Computed values

At the GGA-PBE level, Co$_{2}$Rh$_{6}$La$_{3}$B$_{6}$ [Fmmm] shows a net magnetic moment of 0.00 μB per formula unit.

According to PBE+U, CoTl$_{2}$NaF$_{6}$ [P-1] has a net magnetic moment of 0.00 μB per formula unit.

At the GGA-PBEsol level, NbVO4 [F222] (remark: another spin order may be lower) shows a net magnetic moment of 1.81 μB per formula unit.

According to r²SCAN, BAsO$_{3}$ [Pna2$_{1}$] has a net magnetic moment of 0.00 μB per formula unit.

At the GGA-PBEsol level, SrLaFe2O6 [Fm-3m] (remark: another spin order may be lower) shows a net magnetic moment of 6.30 μB per formula unit.

At the r2SCAN+U level, VCuF$_{4}$ [P2$_{1}$2$_{1}$2] (remark: the magnetic order is undecided) shows a net magnetic moment of 2.00 μB per formula unit.

At the r²SCAN level, Rb2YV5O15 [Cmmm] shows a net magnetic moment of 0.00 μB per formula unit.

At the GGA-PBE level, Rb$_{2}$S$_{3}$ [Cmc2$_{1}$] shows a net magnetic moment of 0.00 μB per formula unit.